Q: What does r2SCAN+rVV10 give for BeCdSn2As4 [I-42m, tetragonal]?
A: The share of the equilibrium shape on {001} is 4.8 %.